{"formula": "HfAuIn", "sg": "F-43m, No. 216", "xc": "MACE-MPA-0 (machine-learned potential)", "cell volume [Å³]": 273.9, "number of formula units Z": 4, "volume per atom [Å³]": 22.83}
{"formula": "SrCaPBr", "sg": "P4/mmm, No. 123", "xc": "PBE", "cell volume (4 atoms) [Å³]": 115.8, "volume per atom [Å³]": 28.95}
{"formula": "K2Hg2STeSe", "sg": "Cm, No. 8", "xc": "MACE-MPA-0 (machine-learned potential)", "cell volume (14 atoms) [Å³]": 474.1}
{"formula": "MnZnO2", "sg": "P3m1, No. 156", "xc": "rigid-ion Morse (force field)", "remark": "not the ground state", "cell volume [Å³]": 101.6, "number of atoms in the cell": 8, "volume per atom [Å³]": 12.70}
{"formula": "Fe2MnGe", "sg": "F-43m, No. 216", "xc": "r²SCAN", "cell volume (16 atoms) [Å³]": 202.1}
{"formula": "HfReN3", "sg": "Cmcm, No. 63", "xc": "r²SCAN", "cell volume (Z = 4) [Å³]": 207.4}
{"formula": "r-BN", "sg": "R3m", "xc": "r2SCAN+rVV10", "cell volume (hexagonal axes, 6 atoms) [Å³]": 52.86}
{"formula": "diamond-cubic germanium", "sg": "Fd-3m, No. 227", "xc": "PBEsol", "cell volume (8 atoms) [Å³]": 182.4}